Crystal  Space group  Case  Functional  Result
CaAlSiH(11-20) surface  P3m1  4.1 Å thick layer  HSE06+BSE  Eb^exc of the direct-exciton ground state 0.779 eV; energy of the first bright exciton 0.730 eV
Ba7Ca2Mn3V2O20  R-3m  -  HSE  calculated energy band gap 3.6 eV
Y2ScCrS6  P2_1/c  -  r²SCAN  Vzz at the Y nucleus -6.48 ×10²¹ V/m²; Y quadrupolar asymmetry parameter ηQ 0.49; Vzz at the Sc nucleus 1.22 ×10²¹ V/m²; Sc quadrupolar asymmetry parameter ηQ 0.43; Sc quadrupolar coupling magnitude 6.50 MHz; frequency of the uppermost Sc NQR line 1.37 MHz
CsTlSnCl4  I4mm  -  r2SCAN+rVV10  mean atoms-in-molecules (AIM) charge on Cs 0.89 e; mean atoms-in-molecules (AIM) charge on Tl 0.78 e; mean atoms-in-molecules (AIM) charge on Sn 1.32 e; mean atoms-in-molecules (AIM) charge on Cl -0.75 e
Ti5Ta  P-62m  +1.2% uniaxial strain along [0001]  r²SCAN  cell volume per atom 18 Å3/atom
CaAu2  Imma  -  PBEsol + SOC  TCR at 300 K 0.34 % per K; resistivity ρ at T = 77 K 2.6 μΩ-cm; 300 K resistivity of a 8 nm line along the most conductive of the three axes 20 μΩ-cm; electronic mean free path λ at T = 300 K weighted by contribution to the current 14 nm; Drude scattering time τ at 300 K 16 fs; electronic thermal conductivity κe at 300 K estimated using the Wiedemann-Franz law 62 W m-1 K-1
Cs(100) [Im-3m]/YRh2(100) [Fd-3m], fit 2  -  -  r2SCAN+rVV10  work of separation W_sep 1.09 J m⁻²; minimum distance across the interface d_min 3.49 angstrom; interfacial contact potential -2.28 eV
ordered IrGa0.5Al0.5  P4/mmm  -  r²SCAN  interband ε2 averaged over 800–2500 nm 24
Mg3Se2S  Cc  -  HSEsol  formation energy -1.5 eV atom⁻¹
KCuMnCl5  C2/c  -  r2SCAN+U+rVV10  onset of opposite-spin states below the top of the valence band 0.88 eV; spin splitting between the conduction band edges 3.54 eV
NaLiHgO2  P4/nmm  (201) surface  r²SCAN  specific surface energy 0.2 J m⁻²
chalcopyrite MgSiN2  -  -  r²SCAN  elastic stiffness C11 326 GPa; elastic stiffness C12 97.6 GPa; elastic stiffness C13 161 GPa; elastic stiffness C33 212 GPa; elastic stiffness C44 182 GPa; elastic stiffness C66 122 GPa
Si2H2S3  Pnma  P substituting for S  the study of a defect (r2SCAN+rVV10, against HSE06's band edges)  ΔHf of the defect at EF = E_VBM + Eg/2 in its most favorable growth limit 1.46 eV
Na2CoP2O7  P42/mnm  -  r2SCAN+U  conduction-band effective mass parallel to the ab plane 18 mₑ
C8H10N4NiO6  P21/c  -  r2SCAN+rVV10  E_hull 164 meV per atom; cohesive energy (E_coh) 4.87 eV atom⁻¹; calculated density 2.08 g/cc
CuRu2(P2O7)2  P-1  -  r²SCAN  cell volume per atom 12 Å3/atom